We ran r2SCAN on the (110) surface plane of LaY₇O₁₂ [No. 15] and found that its E_surf is 1.2 J/m^2.

When the (10-14) surface of rhombohedral La2NiMnO6 [R-3] (ending in 2 O over La2NiMnO2) is calculated with r2SCAN+U, the E_surf is 1.3 J/m^2.

When the (112̄0) surface plane of Zr₃Ti₂Si₃ [No. 193] is calculated with r2SCAN, the E_surf is 2.4 J/m^2.

When the (001) surface plane of CaPt₄Ge₂ [No. 136] (3.9 Å thick layer) is calculated with r2SCAN, the E_surf is 1.3 J/m^2.

We ran r2SCAN+U on the (101̄0) surface plane of LiAgCo₂O₄ [No. 194] (non-spin-polarized) and found that its E_surf is 1.5 J/m^2.

We ran r2SCAN on the (11-1) surface of HfZrO4 [P21] and found that its E_surf is 1.4 J/m^2.

When the (110) surface plane of (BF₃)(CF₄)₂(ClO₂F) [No. 1] is calculated with r2SCAN+rVV10, the E_surf is 0.1 J/m^2.

We ran r2SCAN on the (110) surface plane of YAu [No. 63] (outermost layer Y, subsurface Au) and found that its E_surf is 1.3 J/m^2.

We ran HSEsol+SOC on the (100) surface plane of AuAsO₄ [No. 82] (9.0 Å thick layer) (remark: doubtful: it includes the strain energy of another functional's geometry) and found that its E_surf is 0.4 J/m^2.

When the (102̄) surface plane of G-type La₂Si₂O₇ is calculated with r2SCAN, the E_surf is 0.8 J/m^2.

We ran r2SCAN on the (202̄1) surface plane of ZrNb₃Fe₈ [No. 156] and found that its E_surf is 2.6 J/m^2.

When the (001) surface of Nd3Si6N11 [P4bm] is calculated with r2SCAN (remark: may be polar), the E_surf is 2.2 J/m^2.

We ran r2SCAN+rVV10 on the (124) surface of Al4AsP3 [Amm2] and found that its E_surf is 1.1 J/m^2.

We ran r2SCAN on the (001) surface plane of Zn₂BiSb₃ [No. 76] and found that its E_surf is 0.3 J/m^2.

When the (10-10) surface of Ru5Co [R32] (8.0 Å film) is calculated with HSE06 (remark: doubtful: it includes the strain energy of another functional's geometry), the E_surf is 2.2 J/m^2.

We ran r2SCAN on the (001) surface plane of U₂SbN₂ [No. 139] (outermost layer half a plane of Sb, subsurface U) and found that its E_surf is 1.0 J/m^2.

We ran r2SCAN+rVV10 on the (211) surface plane of chalcopyrite AgAlSe₂ and found that its E_surf is 0.7 J/m^2.

We ran LDA on the (001) surface plane of Pb₂O₃ [No. 14] (7.2 Å thick layer) (remark: doubtful: it includes the strain energy of another functional's geometry) and found that its E_surf is 0.9 J/m^2.

We ran r2SCAN+rVV10 on the (011) surface plane of SnGe₅ [No. 2] (remark: may be polar) and found that its E_surf is 1.2 J/m^2.

We ran r2SCAN on the (010) surface plane of Al₁₅Sn₈O₂₈(PO₄) [No. 1] and found that its E_surf is 0.7 J/m^2.

We ran r2SCAN on the (011) surface plane of BaLa₂MgO₅ [No. 71] and found that its E_surf is 0.9 J/m^2.

When the (116) surface of YCu2Ge2 [I4/mmm] is calculated with r2SCAN, the E_surf is 1.2 J/m^2.

When the (213̄0) surface plane of 2H delafossite YCuO₂ is calculated with r2SCAN+U+rVV10, the E_surf is 1.2 J/m^2.

When the (111) surface of Zr6Pd7Al16 [Fm-3m] is calculated with r2SCAN+rVV10, the E_surf is 1.9 J/m^2.

When the (110) surface plane of half-Heusler VRuSb [No. 216] (outermost layer VRuSb, subsurface VRuSb) is calculated with r2SCAN, the E_surf is 1.8 J/m^2.

We ran r2SCAN on the (0001) surface plane of Ti₄Mo₃Co [No. 166] and found that its E_surf is 2.3 J/m^2.

When the (110) surface plane of WNi₂Cu [No. 123] (5.6 Å thick layer) is calculated with LDA, the E_surf is 3.2 J/m^2.

We ran rMS-RPBEl on the (110) surface plane of Sc₂RhZn [No. 123] (9.1 Å thick layer) (remark: doubtful: it includes the strain energy of another functional's geometry) and found that its E_surf is 1.4 J/m^2.

When the (011̄2) surface plane of La₂MgNi₉ [No. 160] is calculated with r2SCAN, the E_surf is 1.6 J/m^2.

We ran r2SCAN+rVV10 on the (010) surface plane of Zn(NO₃)₂·2H₂O [No. 14] (outermost layer O, subsurface O, N, H, half a plane of O, H and Zn) and found that its E_surf is 0.3 J/m^2.

When the (100) surface of GdPt2O4 [I41/a] is calculated with r2SCAN, the E_surf is 1.8 J/m^2.

When the (010) surface of Mg2AsN3 [Cmc21] is calculated with r2SCAN, the E_surf is 1.5 J/m^2.